formula, space group, method, "MFP below which phonons contribute 50% of κ_lat at 300 K (r²SCAN, BTE) [nm]", "Γ_4ph/Γ_total of heat-carrying phonons at 300 K (r2SCAN, BTE) [%]"
EuLi2SiS4, "I-42m, No. 121", r2SCAN, 24.2, 8.2